Simulation summary

Calculations on Al2Si2O7 (C2/m) with sX-LDA yield a theoretical band gap of 7.02 eV. With HSE12s, we obtain for the (100) facet of Al2Ga4AsSb5 (C2, monoclinic) (19.2 Å slab) a theoretical band gap of 1.09 eV.